Computed values

compound  symmetry  theory  result
Zn2GeS4  I-42m  r2SCAN meta-GGA  volume of the conventional unit cell 297.4 Å³; number of formula units Z 2
γ-MoC  P-6m2  DFT-LDA  unit-cell volume (2 atoms) 19.90 Å³; volume per atom 9.950 Å³
rhombohedral ScCuO2  -  PET-OMat-S (machine-learned potential)  unit cell volume (hexagonal axes, 12 atoms) 156.7 Å³
In2Al2P3Sb  R3m  HSE06 hybrid DFT  cell volume V (hexagonal axes) 603.2 Å³; number of formula units Z 3
LiNiGa2  Fm-3m  SevenNet-l3i5 (machine-learned potential)  unit-cell volume (16 atoms) 207.3 Å³
MgGaAlSe2Te2  P1  SevenNet-0 (machine-learned potential)  cell volume V 205.1 Å³; number of atoms in the cell 7; volume per atom 29.29 Å³
GeSiB5  Cm  r2SCAN meta-GGA  unit cell volume 301.6 Å³; number of formula units Z 4
CaAgSnSbO6  R-3  r2SCAN meta-GGA  conventional cell volume (hexagonal axes, Z = 6) 814.8 Å³